Simulation summary

crystal	functional	remark	Schottky barrier height for holes [eV]
Pt3Sb on amorphous Al2O3	r2SCAN with HSE06 band edges	a learned potential made the glass; doubtful	3.395